DFT results

CsTe2O6 in R-3m was studied in DFT-PBE, where its cell volume V (hexagonal axes, 54 atoms) equals 885.1 Å³. SrMg2Au3 in Cmcm was studied in DFT-r2SCAN, where its cell volume V (24 atoms) equals 547.0 Å³. Within DFT-r2SCAN, β-Cd2(OH)3Cl is found to have a unit cell volume of 504.0 Å³ and a number of atoms in the cell of 36. strontium peroxide in Immm was studied in DFT-r2SCAN, where its unit cell volume equals 91.77 Å³ and its number of formula units Z equals 2. Within DFT-PBE, sphalerite zinc selenide is found to have a cell volume (Z = 4) of 188.3 Å³. Within r2SCAN+rVV10, double perovskite Cs2CuSbCl6 is found to have a unit cell volume (40 atoms) of 1097 Å³. In2Al3P4As in R3m was studied in DFT-HSE06, where its unit cell volume (hexagonal axes) equals 689.4 Å³ and its number of atoms in the cell equals 30. Within SevenNet-l3i5 (machine-learned potential), HfZr2VN2 in Amm2 is found to have a unit cell volume of 174.7 Å³ and a number of formula units Z of 2. Within PET-OMat-S (machine-learned potential), HfTi3Si2 in Fmm2 is found to have a unit cell volume (24 atoms) of 395.2 Å³. DyZr3N2 in P21/c was studied in DFT-r2SCAN, where its unit cell volume equals 415.2 Å³ and its number of formula units Z equals 4. Within DFT-r2SCAN, PrAlGe in I41md is found to have a cell volume V (12 atoms) of 274.9 Å³ and a volume per atom of 22.91 Å³. mercury(I) chloride in Pna21 was studied in r2SCAN+rVV10, where its unit cell volume equals 416.5 Å³, its number of atoms in the cell equals 16 and its volume per atom equals 26.03 Å³.